Simulation summary

Zn2HgS3 (#186) by PBE → volume of the conventional unit cell (12 atoms) 267.4 Å³, volume per atom 22.28 Å³
Sb4SeTe5 (#166) by LDA → conventional cell volume (hexagonal axes) 911.4 Å³, number of atoms in the cell 30